Task: estimate the r2SCAN result for Ca2NiCoN2 (No. 47).
Answer: mean atomic volume 14.8 A^3/atom